Simulation summary

Q: What does r2SCAN+rVV10 give for ordered K1.5Na0.5TlCl3 (C2/m, no. 12)?
A: The conduction-band effective mass is 0.66 mₑ.

Q: What does rVV10 give for ordered Zn0.5Cd0.5Te (P3m1, no. 156)?
A: The volume per atom is 35.5 A^3/atom.

Task: estimate the HSE06 result for Cu2 Hg1 S4 Si1 (I-42m, no. 121).
Answer: theoretical band-gap energy 1.67 eV

Task: estimate the r2SCAN result for Al1 Ti5 Zn2 (I4/mmm, no. 139).
Answer: K_0 114 GPa

Q: What does RPA@PBEsol give for Cr1 Mo1 Ru1 Zr1 (P4mm, no. 99) (remark: doubtful: it includes the strain energy of another functional's geometry)?
A: The enthalpy of formation is -0.08 eV per atom.

Q: What does r2SCAN give for Ni2 Zn3 (R-3m, no. 166)?
A: The mean Bader atomic volume of nickel is 12.4 Å3 and the mean Bader atomic volume of zinc is 11.8 Å3.

Q: What does HSE06 give for Ca2 La2 Mn2 O9 (P321, no. 150)?
A: The theoretical band-gap energy is 4.11 eV.

Task: estimate the HSE06 result for a (021)-oriented K1 P2 S7 V1 surface (C2, no. 5) (terminated by S over S and V, from the bulk band edges).
Answer: E_vac − E_CBM 4.31 eV

Task: estimate the r2SCAN result for B4 Ga1 Na3 O9 (P21/m, no. 11) (at 600 K).
Answer: median mean free path of heat carriers 11 nm, median group velocity v_g of the heat carriers 3.2 km/s and κ-weighted median phonon relaxation time 3.1 ps

Q: What does r2SCAN+rVV10 with HSE06 band edges give for hexagonal SrIn2P2(10-10) with a hexagonal LaGa2(10-12) overlayer (remark: this method failed a lab check: a barrier's change between two metals on one substrate)?
A: The barrier height Φ_Bn is 0.86 eV and the barrier height Φ_Bp is 0.14 eV.

Q: What does r2SCAN+U give for europium telluride (Pm-3m, no. 221)?
A: The mean Eu spin moment together with the spin it induces in its surroundings is 6.98 μB.

Q: What does r2SCAN with spin–orbit coupling give for electrons in CaCuScTe2Se (Cmcm) (remark: The undoped crystal's own electrons and holes change the coefficient by 10 μV/K or more up to 10¹⁸ per cm³ at 600 K and up to 10¹⁹ at 900 K, and the second set's often at heavier doping and lower temperature too. Those values, of which some even have their sign reversed, hang on the gap, and on giving electrons and holes the same relaxation time. r2SCAN usually makes a gap too narrow. HSE06 gives these bands a gap of 0.84 eV)?
A: The thermopower S with 1e+18 carriers/cm³ at 300 K is -445 μV K⁻¹, the thermopower S with 1e+19 carriers/cm³ at 300 K is -252 μV K⁻¹, the thermopower S with 1e+20 carriers/cm³ at 300 K is -96 μV K⁻¹ and the thermopower S with 1e+21 carriers/cm³ at 300 K is -37 μV K⁻¹.

Q: What does MACE-MPA-0 (machine-learned potential) give for Hf2Mo3 (R-3m)?
A: The enthalpy of formation is -0.09 eV per atom.

Q: What does r2SCAN give for B1 Eu1 S4 Sb1 (Pnma, no. 62)?
A: The enthalpy of formation is -1.01 eV per atom.

Task: estimate the r2SCAN result for Ag1 Au3 La4 (Pm, no. 6).
Answer: L* 81, CIE 1976 a* coordinate -1, CIELAB b* 13 and C* value in CIELAB color space 13

Task: estimate the r2SCAN result for Hf1 Pt4 Sb4 Zr2 (I-42m, no. 121).
Answer: static dielectric constant κ 18.4

Task: estimate the r2SCAN result for Co5 Ga1 Sc2 Si2 (P4/mbm, no. 127).
Answer: 4p orbital population per Ga atom (occupied states) 2.6, DOS-weighted average of E − E_F over occupied Ga 4p states -3.44 eV, 3p orbital population per Si atom (occupied states) 3.0 and DOS-weighted average of E − E_F over occupied Si 3p states -4.44 eV

Task: estimate the r2SCAN result for Cs2 O6 Pd1 Te1 (P-3m1, no. 164).
Answer: conduction-band effective mass 5.80 mₑ

Q: What does r2SCAN give for C2 Ga1 Mo4 Si1 (P-6m2, no. 187)?
A: The real part of the dielectric function at 633 nm is -5.2 and the ε″(633 nm) is 24.

Q: What does r2SCAN give for Ge5Te6 (C2)?
A: The net magnetic moment μ is 0.00 Bohr magnetons per atom.

Q: What does r2SCAN+rVV10 give for As4 Fr1 I1 O6 (P6/mmm, no. 191)?
A: The 5p orbital population per I atom (occupied states) is 5.5 and the I 5p-band center vs. VBM (occupied states) is -1.39 eV.

Q: What does PBEsol give for ordered Cs0.5K1.5AuAs (Pm, no. 6)?
A: The minimum optical phonon frequency ω_min at the Γ point (imaginary modes negative) is 42.31 1/cm.

Q: What does r2SCAN give for LaPt5 deposited on AlN(0001)?
A: The interfacial energy γ is 1.31 J/m².

Q: What does r2SCAN give for ordered Mg0.2Cd0.4Zn0.4O (R3m, no. 160)?
A: The minimum optical phonon frequency ω_min at the Γ point (imaginary modes negative) is 33.52 1/cm, the average κ_L at 300 K is 12.80 W/(m K), the κ_L perpendicular to c at 300 K is 16.77 W/(m K) and the κ_l,avg (300 K, no isotope scattering) is 13.48 W/(m K).